{"formula": "Ca3Ge4", "sg": "P63/m, no. 176", "case": "C atom occupying a Ge lattice site, site 2d at 2/3 1/3 0.25, in the growth that favours it most", "xc": "r²SCAN with HSE06 band edges", "formation energy with the Fermi level at midgap [eV]": 2.30}
{"formula": "Mn3Zn22", "sg": "C2/m, no. 12", "xc": "DFT-r2SCAN", "3d-projected local density of states at the Fermi level per eV per manganese atom": 0.73, "3d-projected local density of states at the Fermi level per eV per zinc atom": 0.007}
{"formula": "MgLa2IrO6", "case": "thin (010)-oriented layer, about 8 Å thick", "xc": "DFT-r2SCAN", "maximum spin magnetic moment on a single atom [Bohr magnetons]": 0.616}
{"formula": "MnCo2Al4", "sg": "R-3m", "xc": "DFT-r2SCAN", "average volume per atom [Å^3/atom]": 13}